Calculated properties

## Ba₂O₇Sn₂Sr in I4/mmm
r²SCAN results
E_above_hull: 15 meV atom⁻¹
cohesive energy Ec: 5.23 eV/atom
density: 6.52 g/cm3
heat of formation with spin-orbit effects included: -2.541 eV/atom

## W0.25Au0.75 in Im-3m, random alloy
r²SCAN results
remark: The cell didn't keep the structure that is given, since its atoms lie 0.45 Å (rms) from their sites and it was strained by 13%, so its values are those of a distorted form
mixing energy per atom (ΔE_mix): 280.7 meV atom⁻¹
Ω (regular solution model): 1.497 eV per shared site
density: 18.81 g/cm3
relative excess volume V^E/V_Vegard: 1.7 %

## FeAu4 in I4/mmm
r²SCAN results
real part of the relative permittivity at 633 nm: -10
Im(ε) at 633 nm: 11

## BiMg₃N in C2/m
r²SCAN results
6s orbital population per Bi atom (occupied states): 1.9
EF-referenced center of mass of the occupied Bi 6s partial DOS: -11.42 eV
6p orbital population per Bi atom (occupied states): 4.3
EF-referenced center of mass of the occupied Bi 6p partial DOS: -3.09 eV
2p orbital population per N atom (occupied states): 5.1
EF-referenced center of mass of the occupied N 2p partial DOS: -3.29 eV

## Bi₂S₂Se in R-3m, p-type conduction
r2SCAN with spin–orbit coupling results
remark: The undoped crystal's own electrons and holes change the coefficient by 10 μV/K or more up to 10¹⁹ per cm³ at 600 K and up to 10²⁰ at 900 K, and the second set's often at heavier doping and lower temperature too. Those values, of which some even have their sign reversed, hang on the gap, and on giving electrons and holes the same relaxation time. r2SCAN usually makes a gap too narrow. HSE06 gives these bands a gap of 0.62 eV
thermopower S with 1e+20 carriers/cm³ at 900 K: 358 μV/K
thermopower S with 1e+21 carriers/cm³ at 900 K: 192 μV/K

## MoRu₅ in Cmmm, +1% biaxial strain in the (001) plane
GGA-PBEsol results
near-Fermi-level density of states (DOS, window half-width ≈ 0.2 eV): 1.091 states/eV per atom
E_strain: 3.444 meV atom⁻¹
mean in-plane normal stress in the tension-positive convention: 4.421 GPa

## Ag₂Cl₄CsNa in I222
r2SCAN+rVV10 shifted to the HSE06 gap results
long-wavelength index of refraction: 1.76
ε_inf: 3.09
index of refraction n for 589 nm light: 1.79
long-wavelength birefringence: 0.057
birefringence at 589 nm: 0.058
reciprocal dispersive power: 28

## Ba₆OS₂Se₃ in C2/m
r2SCAN+rVV10 results
formation energy per atom: -2.40 eV/atom

## Ca2AuZn4Ge3 in P-4m2
r²SCAN results
compression modulus: 74 GPa

## Mn3CoIn4 in P4/mmm
GGA-PBEsol results
density: 8.879 g/cm3
average nearest-neighbour interatomic distance: 2.755 Å
unit-cell parameter a: 2.962 Å
lattice parameter c: 14.56 Å
d_avg (In site to first-shell neighbours): 2.855 Å

## VIr7 in Fm-3m
HSE results
near-Fermi-level density of states (DOS, window half-width ≈ 0.2 eV): 0.628 states/eV per atom
Hill shear modulus: 267.9 GPa
VRH Young's modulus: 651.8 GPa
elastic tensor component C11: 653.1 GPa
elastic tensor component C12: 247.9 GPa
elastic tensor component C44: 323.1 GPa

## LaPtAgAl5 in Imm2
r²SCAN results
average interband ε₂ between 800 and 2500 nm: 27

## low quartz (silica), As–C complex (As_Si–C_O)
r²SCAN results
remark: As_Si–C_O can rearrange into a lower defect
ε(0/-) − Ev: 4.32 eV

## Co₃Nb₂V in P6₃/mmc
r²SCAN results
volume per atom: 13.2 Å3/atom

## HgIRb in P4/nmm
r2SCAN+rVV10 shifted to the HSE06 gap results
long-wavelength index of refraction: 2.14
ε_inf: 4.60
index of refraction n for 589 nm light: 2.33
long-wavelength birefringence: 0.063
birefringence at 589 nm: 0.129
absorption threshold for vertical transitions at α = 1 μm⁻¹: 2.86 eV

## LaYS3 in Cmcm
r²SCAN results
unit-cell parameter a: 3.964 Å
lattice constant b: 12.86 Å
lattice parameter c: 9.640 Å
density: 4.380 g/cm3
average nearest-neighbour interatomic distance: 2.737 Å

## InScTe₂ in R-3m, neutral In vacancy defect
r2SCAN+rVV10 results
vacancy-induced Δμ_tot: 0.00 μ_B

## Br₆NaScV in P-31c
r2SCAN+U+rVV10 results
avg. Bader charge (Na): 0.88 e
avg. Bader charge (Sc): 1.93 e
avg. Bader charge (V): 1.36 e
avg. Bader charge (Br): -0.70 e

## NiRhSi in P4/nmm
r²SCAN results
remark: metallic, and in good metals electrons carry most of the heat
Pugh ratio (K/G): 3.00
longitudinal sound velocity: 6.27 km s⁻¹
shear sound velocity: 3.01 km s⁻¹
Debye sound velocity vD: 3.39 km s⁻¹
θD: 440 K
minimum phonon thermal conductivity: 1.3 W/mK

## film of Pd(111) on wurtzite-structured ZnO(11−20)
r2SCAN+rVV10 with HSE06 band edges results
electron barrier height: 0.57 eV
measured: Pd on ZnO: Schottky barrier for electrons 0.68 eV (300 K)

## ClPrTe in P4/nmm, n-type carriers
HSE results
(S²σ/τ)_max at T = 300 K: 2.9 ×10¹⁰ W/(m K² s)
(S²σ/τ)_max at T = 600 K: 8.0 ×10¹⁰ W/(m K² s)
(S²σ/τ)_max at T = 900 K: 14 ×10¹⁰ W/(m K² s)

## Cr3Rh4Ir in I4/mmm
r²SCAN results
calculated fundamental gap including spin–orbit effects: 0.00 eV

## I₄LiTl in I-4
r2SCAN+rVV10 results
avg. Bader charge (Li): 0.89 e
avg. Bader charge (Tl): 0.78 e
avg. Bader charge (I): -0.42 e

## LaPtGe in P-6m2
r²SCAN results
density of states at the Fermi level with spin-orbit coupling: 0.68 per eV per atom

## F₆GdRb₂ in P-62m
r²SCAN results
density of states at the Fermi energy: 1.00 per eV per atom

## CaIn₂O₄ (calcium indate) in Fd-3m
MS0 results
formation energy per atom: -2.15 eV/atom

## gamma-manganese oxyhydroxide
r2SCAN+U results
magnetic moment: 0.00 μB per atom

## Cu₆GaNi in I4/mmm
r²SCAN results
avg. Bader charge (Ni): -0.21 e
avg. Bader charge (Cu): -0.02 e
avg. Bader charge (Ga): 0.34 e

## C₄H₅F₃O₃ in P-1, at 3 GPa
HSE06+D3 results
maximum distance from C to its first-shell neighbors: 1.531 Å
volume change: -12.86 %

## BaSrHfSnO6 in F-43m
derived from HSE06, and from the study of self-trapping (r2SCAN, with the carrier's self-interaction removed), with any spin-orbit correction results
calculated bandgap with any SOC correction, minus the depth of the electron polaron level: 4.03 eV

## tetragonal CsAuI3 perovskite in I4/mmm, (112) surface, ending in I over I and Cs2Au2I2, from the bulk band edges
r2SCAN+rVV10 results
surface electron affinity (EA): 5.43 eV

## AlO₃Sb in R3m
HSE results
calculated band gap: 4.26 eV